First-principles data

formula; symmetry; functional; result
AsBa2O6Sb; Fm-3m, no. 225; HSE; cell volume V (40 atoms) 557.0 Å³
Ni2ScSi3; I4/mmm, no. 139; r²SCAN; "cell volume V 337.3 Å³; number of formula units Z 4"